We ran DFT-r2SCAN on pyrite-type MgSe2 [Pa-3] and found that its Poisson's ratio (Hill) is 0.246, its polycrystalline longitudinal sound velocity is 4.747 km/s, its polycrystalline transverse sound velocity is 2.756 km/s and its θ_D from the mean sound velocity is 322.4 K.
When In₂OY₆ [No. 225] is calculated with DFT-PBEsol, the Poisson's ratio (Hill) is 0.261, the polycrystalline longitudinal sound velocity is 4.454 km/s, the polycrystalline transverse sound velocity is 2.534 km/s and the θ_D from the mean sound velocity is 289.7 K.